Holes in K5CuSb2 in R-3m was studied in r2SCAN + SOC (remark: The undoped crystal's own electrons and holes change the coefficient by 10 μV/K or more up to 10¹⁸ per cm³ at 900 K, and the second set's often at heavier doping and lower temperature too. Those values hang on the gap, and on giving electrons and holes the same relaxation time. r2SCAN usually makes a gap too narrow. HSE06 gives these bands a gap of 1.34 eV), where its Seebeck coefficient at 900 K and a carrier concentration of 1e+18 cm⁻³ equals 704 μV K⁻¹, its Seebeck coefficient at 900 K and a carrier concentration of 1e+19 cm⁻³ equals 552 μV K⁻¹, its Seebeck coefficient at 900 K and a carrier concentration of 1e+20 cm⁻³ equals 356 μV K⁻¹ and its Seebeck coefficient at 900 K and a carrier concentration of 1e+21 cm⁻³ equals 172 μV K⁻¹.

Sc3ZnIn3 in C2/m was studied in r²SCAN, where its magnetization equals 0.062 T and its P(E_F) equals 19 %.

rhombohedral Ca₂Pt₃In in R-3m was studied in r²SCAN, where its real part of the dielectric constant at a wavelength of 633 nm equals -9.3 and its optical dielectric constant (imaginary part, 633 nm) equals 16.

Within HSE06+D3, a freestanding sheet of monoclinic In₂Te₅ in C2/m (1-layer-thick film) is found to have a surface electron affinity χ of 3.63 eV.

Sr4CaAl9 in R-3m was studied in GGA-PBEsol, where its density of states within about 0.4 eV of the Fermi energy equals 0.453 states/eV per atom, its Hill-averaged shear modulus G_H equals 33.35 GPa, its VRH-averaged elastic modulus E equals 80.87 GPa, its C11 equals 99.67 GPa, its C12 equals 21.18 GPa and its C13 equals 20.73 GPa.

Within r2SCAN+U shifted to the HSE06 gap, monoclinic Fe₄Ta₂O₉ in Cc is found to have an index of refraction for c-polarized light (589 nm) of 2.16, an a-axis refractive index at 589 nm of 2.24 and a refractive index n_b at 589 nm of 2.25.

the tetragonal Hf₃Ge(110)/rhombohedral neodymium aluminate (10-14) interface was studied in r2SCAN+rVV10, where its shortest nearest-neighbor distance across the interface equals 2.05 Å and its interface dipole equals 0.36 eV.

tetragonal CaLa₃Cu₄ in P4/mmm was studied in r²SCAN, where its mean Ca Bader volume equals 14.9 Å³, its mean La Bader volume equals 24.2 Å³ and its mean Cu Bader volume equals 25.6 Å³.